Within DFT-HSE06, In_Al× (site 2 of 5) in In₂Al₅As₅Sb₂ (No. 8) (42 atoms/cell) is found to have a theoretical widest gap in the density of states around EF of 0.967 eV and a theoretical gap between the highest occupied and lowest unoccupied levels of 0.967 eV.
La3RhIn3Si2 (P-62m) was studied in DFT-r2SCAN, where its theoretical VBM–CBM gap equals 0.00 eV.
NiAs-type AlP (P63/mmc) was studied in DFT (LDA), where its electronic DOS in a window of about ±0.2 eV centered on the Fermi energy equals 0.183 states/eV per atom and its average Fermi velocity equals 5.836 10⁵ m/s.
Within vdW-DF3-opt2, MoSbAs (Cmc21) (remark: doubtful: it includes the strain energy of another functional's geometry) is found to have a ΔHf of 0.01 eV atom⁻¹.
Within DFT-r2SCAN, VCrGaN (P-3m1) (remark: metallic, and in good metals electrons carry most of the heat) is found to have a B/G of 1.40, a longitudinal elastic wave velocity (vl) of 6.64 km s⁻¹, a shear wave velocity of 4.01 km s⁻¹, a mean sound velocity vm of 4.44 km s⁻¹, a Debye temperature (ΘD) of 581 K and a minimum lattice thermal conductivity of 1.6 W/m·K.
LiBa₄CuO₄(CO₃)₂ (No. 121) was studied in DFT-r2SCAN (remark: signs depend on the cell's orientation), where its piezoelectric constant e14 equals 0.42 C/m2 and its piezoelectric constant e36 equals 0.13 C/m2.
Within DFT-PBEsol, intermetallic MnCdZn₂ (No. 139) is found to have an electronic DOS in a window of about ±0.4 eV centered on the Fermi energy of 0.470 states/eV per atom, a largest on-site spin moment of 3.391 Bohr magnetons, a MAE per atom (> 0 for easy axis) of -0.018 meV atom⁻¹, a MCA energy density (+ easy axis, − easy plane) of -0.189 MJ/m³, an orbital magnetic moment of the most magnetic element of 0.015 Bohr magnetons and an arithmetic mean of the Voigt and Reuss shear moduli of 35.64 GPa.
Y₂TiNb₃N₈ (yttrium titanium niobium nitride) (No. 8) was studied in DFT-r2SCAN, where its volume per atom equals 11.6 Å3/atom.
PdSb2S4 (P21/c) was studied in r²SCAN+rVV10, where its ΔHf equals -0.36 eV atom⁻¹.
Within r²SCAN with HSE06 band edges, F on S's site in Cu2Al2TeS3 (C2) (site 4c at 0.25 0.28 0.74) is found to have a full width at half maximum of the emission band at 300 K for hole capture at charge -1 of 0.32 eV.
Within r²SCAN, with independent particles, Sm-type yttrium (No. 166) is found to have a k_film(365 nm) of 2.75 and a n_film(365 nm) of 1.53.
Cu2CdSiSe2Te2 (C2) was studied in PET-MAD-S 1.6 (machine-learned potential), where its lowest optical phonon frequency at Γ (imaginary shown as negative) equals 46.72 cm-1.